Within r2SCAN, KEr(NH2)4 (#15) is found to have an electron occupation of the 3p subshell per potassium atom of 6.0, a centroid of the occupied K 3p PDOS (E_VBM = 0) of -12.51 eV, an electron occupation of the 5d subshell per erbium atom of 1.2, a centroid of the occupied Er 5d PDOS (E_VBM = 0) of -2.26 eV, an electron occupation of the 2p subshell per nitrogen atom of 4.4 and a centroid of the occupied N 2p PDOS (E_VBM = 0) of -2.67 eV.

ZnGa3Al12 (#123) was studied in r2SCAN, where its electron occupation of the 3p subshell per aluminum atom equals 2.1 and its Al 3p-band center vs. E_F (occupied states) equals -4.69 eV.